Computed values

We ran PBEsol+DMFT on PdPtSi (F4̄3m, #216) and found that its electronic specific heat coefficient is 3.123 mJ/(mol K²). When Ni₅Co₄ (I4/mmm, #139) is calculated with PBEsol+DMFT, the electronic specific heat coefficient is 212.85 mJ/(mol K²). When Al₉CoRuTa (R3, #146) is calculated with PBEsol+DMFT, the electronic specific heat coefficient is 53.18 mJ/(mol K²). We ran PBEsol+DMFT on Co₅Al₄ (I4/mmm, #139) (on the lattice of Fe4Co5) and found that its electronic specific heat coefficient is 39.654 mJ/(mol K²). We ran PBEsol+DMFT on zinc blende CoN and found that its electronic specific heat coefficient is 5.078 mJ/(mol K²). When Pt2Ni8Ga (C2/m) is calculated with PBEsol+DMFT, the electronic specific heat coefficient is 98.83 mJ/(mol K²). We ran PBEsol+DMFT on ordered Hf₀.₅Ti₀.₅Al (P4/mmm, #123) (+4.5% shear strain between [001] and [110]) and found that its electronic specific heat coefficient is 4.654 mJ/(mol K²). When Ti₄O₅ (I4/m, #87) (+3% uniaxial strain along [001], other dimensions held) is calculated with PBEsol+DMFT, the electronic specific heat coefficient is 13.707 mJ/(mol K²). We ran PBEsol+DMFT on a (101) slab of Ga₄V₂Hf (I4/mmm, #139) (4.0 Å film) and found that its electronic specific heat coefficient is 43.134 mJ/(mol K²). We ran PBEsol+DMFT on Rh₂NdB₂C (I4/mmm, #139) and found that its electronic specific heat coefficient is 4.272 mJ/(mol K²). We ran PBEsol+DMFT on CoIn4 (Pm-3m) and found that its electronic specific heat coefficient is 6.030 mJ/(mol K²). We ran PBEsol+DMFT on a (001) slab of Rh₂MgSi (Cmcm, #63) (7.0 Å film) and found that its electronic specific heat coefficient is 5.988 mJ/(mol K²). When PdPtSe4 (P21/c) (1 + 1 superlattice) is calculated with PBEsol+DMFT, the electronic specific heat coefficient is 6.012 mJ/(mol K²). When a (110) slab of GaNiCoHf (F4̄3m, #216) (6.3 Å film) is calculated with PBEsol+DMFT, the electronic specific heat coefficient is 10.216 mJ/(mol K²). When CoFeTe₄ (P2/m, #10) is calculated with PBEsol+DMFT, the electronic specific heat coefficient is 39.420 mJ/(mol K²). We ran PBEsol+DMFT on a (112̄0) slab of Cu₂Ni₃Ru₂ (R3̄m, #166) (3.9 Å film) and found that its electronic specific heat coefficient is 78.82 mJ/(mol K²).